Simulation summary

r²SCAN+U+rVV10 and HSE06 predicts that cesium manganese iodide (CsMnI<sub>3</sub>) (P6<sub>3</sub>/mmc, hexagonal) has an electronic contribution to the dielectric constant of 3.78, an ionic permittivity of 4.92, a RI of 1.94, a Δn of 0.049, a reflectance in the transparent region below the gap of 0.103 and an electronic dipole polarizability of 22.8 Å³ per formula unit.
GGA-PBEsol predicts that Ni8B3C (P422) (+2.4% biaxial strain in the (110) plane) has an atomic volume of 8.7 Å³/atom.